DFT results

1. trigonal LaAuAsH (space group P3m1): r²SCAN+rVV10 volume of the unit cell 74.33 Å³, number of formula units Z 1
2. rhombohedral magnesium tin nitride (space group R3m): DFT (LDA) volume of the unit cell (hexagonal axes, 12 atoms) 164.0 Å³
3. cubic Laves phase CuBe<sub>2</sub>: DFT-r2SCAN volume of the unit cell 211.9 Å³, number of atoms in the cell 24, volume per atom 8.830 Å³
4. orthorhombic Cu<sub>2</sub>CdGeS<sub>2</sub>Te<sub>2</sub> (space group Ama2): PET-OMat-S (machine-learned potential) volume of the unit cell (Z = 4) 789.5 Å³
5. SnWO5 (space group Amm2): MACE-MPA-0 (machine-learned potential) volume of the unit cell (Z = 2) 202.9 Å³, volume per atom 14.49 Å³
6. EuCuAs (space group P63/mmc): DFT-r2SCAN volume of the unit cell (Z = 2) 126.2 Å³
7. Na2H4InO4Cl (space group P4/nmm): mBEEF volume of the unit cell (Z = 2) 316.9 Å³, volume per atom 13.20 Å³
8. tetragonal RbAlSe<sub>2</sub> (space group I4/mcm): DFT (LDA) volume of the unit cell 413.7 Å³, number of formula units Z 4, volume per atom 25.86 Å³
9. rhombohedral Sc<sub>2</sub>CdO<sub>4</sub> (space group R3m): r²SCAN+D3(BJ)-ATM volume of the unit cell (hexagonal axes, 21 atoms) 277.2 Å³
10. hexagonal BaCaAs<sub>2</sub> (space group P-6m2): optB88-vdW volume of the unit cell 128.2 Å³, number of formula units Z 1
11. A15 vanadium-gallium: mBEEF volume of the unit cell (Z = 2) 106.7 Å³
12. NbCoMo4 (space group Cmm2): PET-MAD-S 1.6 (machine-learned potential) volume of the unit cell (Z = 2) 181.4 Å³, volume per atom 15.12 Å³
13. MgLa2Y (space group P4mm): DFT-HSE06 volume of the unit cell (Z = 1) 134.3 Å³, volume per atom 33.58 Å³
14. hexagonal-diamond germanium: RPBE volume of the unit cell 98.40 Å³, number of atoms in the cell 4
15. TaHfCN (space group R3m): DFT-PBEsol volume of the unit cell (hexagonal axes, 12 atoms) 134.9 Å³
16. triclinic Zn<sub>2</sub>CdSSe<sub>2</sub> (space group P1): Stillinger-Weber (force field) volume of the unit cell (12 atoms) 280.3 Å³, volume per atom 23.36 Å³
17. cubic MnNiCuAl (space group F-43m): DFT-r2SCAN volume of the unit cell (Z = 4) 198.2 Å³
18. Mg4In3Ge (space group P4/mmm): DFT-PBEsol volume of the unit cell 170.4 Å³, number of formula units Z 1
19. Bi3AlO6 (space group R3): r²SCAN+D4 volume of the unit cell (hexagonal axes, 30 atoms) 419.4 Å³
20. cubic CoSe2 (space group Pa-3): optB88-vdW volume of the unit cell (Z = 4) 201.0 Å³
21. rock-salt germanium monoselenide: DFT-PBE volume of the unit cell 181.7 Å³, number of atoms in the cell 8, volume per atom 22.72 Å³
22. RuO2 (space group P42/mnm): GFN1-xTB (tight binding) volume of the unit cell 63.32 Å³, number of atoms in the cell 6
23. rhombohedral YHf<sub>2</sub> (space group R-3m): rSCAN volume of the unit cell (hexagonal axes, Z = 3) 226.3 Å³, volume per atom 25.15 Å³
24. trigonal Hf<sub>2</sub>TiC<sub>2</sub>N (space group P3m1): DFT-PBEsol volume of the unit cell 67.56 Å³, number of formula units Z 1